Computed values

formula  symmetry  functional  remark  highest-frequency Γ mode without LO–TO splitting [1/cm]
Nb5VCoAg  No. 25  PBEsol  without LO-TO splitting  292